Within r²SCAN, Mg₂Ir₂Zn in Immm is found to have a log moment slope with log volume of 1.28 and a hydrostatic bulk modulus of 114 GPa. Within r²SCAN, Ti₂MnCo in Fm3̄m is found to have a log moment slope with log volume of 4.79 and a hydrostatic bulk modulus of 185 GPa. Ru₂PdPt₈ in C2/m was studied in r²SCAN, where its log moment slope with log volume equals 10.3 and its hydrostatic bulk modulus equals 261 GPa. Within r²SCAN, VMoSb4 in Cm is found to have a log moment slope with log volume of 3.46 and a hydrostatic bulk modulus of 91.7 GPa.